Computed values

rigid-ion Morse (force field) run on GeSiO4 (P-3m1) finished: cell volume = 226.8 Å³, number of formula units Z = 2
r²SCAN+rVV10 run on wurtzite magnesium telluride finished: cell volume = 133.7 Å³, number of formula units Z = 2
PBEsol run on trititanium tetranitride (R-3m) finished: cell volume (hexagonal axes, 21 atoms) = 203.4 Å³
vdW-DF2 run on Ga2Al4N3As3 (P3m1) finished: cell volume = 213.7 Å³, number of formula units Z = 1, volume per atom = 17.81 Å³
MS-B86bl run on AuBaGe3 (I4mm) finished: cell volume = 225.6 Å³, number of formula units Z = 2, volume per atom = 22.56 Å³
rev-vdW-DF2 run on InGaPSb (Pm) finished: cell volume (8 atoms) = 220.5 Å³, volume per atom = 27.57 Å³
r2SCAN run on SrMg2CuAu4 (R-3m) finished: cell volume (hexagonal axes) = 487.4 Å³, number of atoms in the cell = 24, volume per atom = 20.31 Å³
r2SCAN run on Mg5SSe4 (Immm) finished: cell volume = 396.2 Å³, number of formula units Z = 2